DFT results

Al2O3 (space group Pbcn, No. 60), Ga atom occupying an Al lattice site (Ga_Al) | r2SCAN with HSE06 band edges | (0/2-) defect level above the top of the valence band: 7.23 eV
TaRuAs (space group F-43m), Ru vacancy | HSE | (2+/1+) defect level above the top of the valence band: 1.08 eV | (2+/1+) defect level below the bottom of the conduction band: 0.25 eV | (1+/0) defect level above the top of the valence band: 1.10 eV | (1+/0) defect level below the bottom of the conduction band: 0.23 eV | (0/1-) defect level above the top of the valence band: 1.19 eV | (0/1-) defect level below the bottom of the conduction band: 0.14 eV
LiCuO (space group I4/mmm, No. 139), H interstitial defect (H_i) | DD-RSH-CAM | (0/1-) defect level above the top of the valence band: 2.32 eV | (0/1-) defect level below the bottom of the conduction band: 0.78 eV
CsSbH2Cl8 (space group P-1, No. 2), Sb interstitial (Sb_i) | r2SCAN+rVV10 with HSE06 band edges (remark: further charges may be stable) | (3+/2+) defect level above the top of the valence band: 0.59 eV | (3+/2+) defect level below the bottom of the conduction band: 2.81 eV | (2+/1+) defect level above the top of the valence band: 1.27 eV | (2+/1+) defect level below the bottom of the conduction band: 2.13 eV | (1+/0) defect level above the top of the valence band: 1.97 eV | (1+/0) defect level below the bottom of the conduction band: 1.43 eV
BaSr2F6 (space group I4/mmm), interstitial H | DD-RSH-CAM | (1+/1-) defect level above the top of the valence band: 8.34 eV | (1+/1-) defect level below the bottom of the conduction band: 4.14 eV
quartz (SiO2) (space group P3_221, No. 154), Ga–Cu complex (Ga_Si–Cu_i) | r²SCAN (remark: the host may rearrange around Ga_Si–Cu_i(-2)) | (0/2-) defect level above the top of the valence band: 5.74 eV
PbUO2(SeO3)2 (space group Pmc21), N on O's site, site 4c at 0.35 0.35 0.61 | r2SCAN with HSE06 band edges | (3+/2+) defect level above the top of the valence band: 0.60 eV | (3+/2+) defect level below the bottom of the conduction band: 2.95 eV
beta-Ga2O3 (space group C2/m, No. 12), C atom occupying an O lattice site (C_O), site 4i at 0.5 0 0.76 | r2SCAN with HSE06 band edges (remark: further charges may be stable) | (4+/3+) defect level above the top of the valence band: 1.48 eV | (4+/3+) defect level below the bottom of the conduction band: 2.70 eV | (3+/2+) defect level above the top of the valence band: 1.74 eV | (3+/2+) defect level below the bottom of the conduction band: 2.44 eV | (2+/1+) defect level above the top of the valence band: 1.82 eV | (2+/1+) defect level below the bottom of the conduction band: 2.36 eV